Simulation summary

DFT-PBEsol predicts that In2Ga2AlAs5 (space group I-4m2) (remark: doubtful: the gap is so narrow that the bands may be inverted) has a conduction-band effective mass of 0.02 m0.